beryllium zinc telluride BeZnTe2 (space group P-4m2, No. 115) by PET-OMat-S+D3(BJ) (machine-learned potential) => cell volume 99.50 Å³, number of formula units Z 1
hafnium indium sulfide Hf6In2S (space group Fm-3m, No. 225) by DFT-r2SCAN => cell volume (Z = 4) 773.3 Å³
Y5Co2In4 intermetallic (space group Pbam, No. 55) by DFT-PBE => cell volume 515.0 Å³, number of formula units Z 2
lead hafnium zirconium oxide Pb2HfZrO6 (space group P4/mmm, No. 123) by DFT-PBEsol => cell volume 140.4 Å³, number of formula units Z 1